Q: What does DFT (PBEsol) give for YRhC₂ (Amm2) (+1% axial strain in the [010] direction) (remark: without LO-TO splitting)?
A: The highest optical phonon frequency at Γ is 1393 1/cm.